First-principles data

[LDA] Rh5RuAl6 (space group Cmmm): cell volume (Z = 2) = 309.1 Å³
[PBEsol] Y2Ag2Ga3 (space group C2/m): volume of the unit cell = 273.6 Å³, number of formula units Z = 2
[LDA] hexagonal SrPd2In (space group No. 194): unit cell volume = 174.0 Å³, number of formula units Z = 2, volume per atom = 21.75 Å³
[r²SCAN+rVV10] monoclinic TaNiSe2 (space group No. 14): volume of the conventional unit cell (16 atoms) = 308.5 Å³
[r2SCAN] orthorhombic MoAlSi (space group No. 43): volume of the unit cell (Z = 8) = 340.1 Å³
[mBEEF] tetragonal CuAuIn4 (space group No. 123): conventional cell volume (6 atoms) = 132.0 Å³, volume per atom = 21.99 Å³
[r2SCAN] orthorhombic Zr2S (space group No. 58): unit cell volume = 672.1 Å³, number of atoms in the cell = 36
[r2SCAN] orthorhombic Na4TlI5 (space group No. 71): cell volume (Z = 2) = 721.7 Å³, volume per atom = 36.09 Å³
[r2SCAN] cubic Ca7YPd8 (space group No. 221): conventional cell volume (16 atoms) = 343.8 Å³
[r2SCAN] orthorhombic PaVO5 (space group No. 62): cell volume (28 atoms) = 471.5 Å³, volume per atom = 16.84 Å³
[r2SCAN] orthorhombic ordered Sc0.6Ga0.2Al0.1In0.1N (space group No. 38): unit-cell volume = 439.4 Å³, number of atoms in the cell = 40
[MACE-MPA-0 (machine-learned potential)] Ge7S5Se2 (space group C2/m): conventional cell volume (28 atoms) = 587.8 Å³
[PBEsol] trigonal ordered Ga0.5Al0.5P (space group No. 156): unit-cell volume = 81.18 Å³, number of atoms in the cell = 4
[PBEsol] orthorhombic GaAl3As3Sb (space group No. 44): volume of the conventional unit cell = 781.6 Å³, number of formula units Z = 4
[r2SCAN] hexagonal HfTi2PbC2 (space group No. 194): unit cell volume = 174.5 Å³, number of formula units Z = 2
[PET-OMat-S (machine-learned potential)] rock salt CdTe (space group No. 225): unit cell volume (8 atoms) = 230.9 Å³
[rev-vdW-DF2] orthorhombic BiSBr (space group No. 62): unit cell volume = 359.8 Å³, number of formula units Z = 4
[PBEsol] rock salt SrS: volume of the unit cell = 214.0 Å³, number of formula units Z = 4
[r2SCAN] Ca2Cu2Ga (space group Immm): unit cell volume = 204.5 Å³, number of formula units Z = 2
[r2SCAN] monoclinic Nb3MoCo2Ni2Si4 (space group No. 6): unit cell volume (12 atoms) = 157.6 Å³
[PET-OMat-S (machine-learned potential)] tetragonal Ta2NbMo3 (space group No. 123): volume of the unit cell = 101.2 Å³, number of atoms in the cell = 6
[r2SCAN] monoclinic K2NaB3O6 (space group No. 15): cell volume V (48 atoms) = 624.5 Å³
[PBE] Zr2TiGeO8 (space group Pmmm): volume of the conventional unit cell = 140.2 Å³, number of atoms in the cell = 12
[r²SCAN+U] monoclinic CdFeVO5 (space group No. 15): volume of the unit cell = 414.4 Å³, number of atoms in the cell = 32